Simulation summary

1. rhombohedral BiI3(0001)/scheelite CaWO4(112) heterointerface: r2SCAN+rVV10 with HSE06 band edges ΔEv (BiI3 relative to CaWO4) 1.51 eV